Computed values

- CaCoRhB2 (space group I-4m2, #119): r²SCAN volume of the unit cell 135.6 Å³, number of formula units Z 2
- CSe2 (space group P42/mnm, #136): rev-vdW-DF2 cell volume (6 atoms) 182.8 Å³, volume per atom 30.47 Å³
- α-SnO: PBE+D3(BJ) cell volume V 69.54 Å³, number of formula units Z 2
- CrPd6Sb (space group P4/mmm): r²SCAN unit cell volume 123.8 Å³, number of atoms in the cell 8
- BaSr2Ru3O9 (space group R3m): r²SCAN conventional cell volume (hexagonal axes) 591.9 Å³, number of formula units Z 3
- Ga2AlBSb4 (space group P3m1): HSE06 cell volume V 209.4 Å³, number of atoms in the cell 8, volume per atom 26.17 Å³
- Sb2Te5O16F8 (space group P-1, #2): HSE06+D3 unit cell volume (31 atoms) 371.7 Å³
- SnGe7 (space group P3m1, #156): PBEsol unit cell volume 198.8 Å³, number of formula units Z 1, volume per atom 24.85 Å³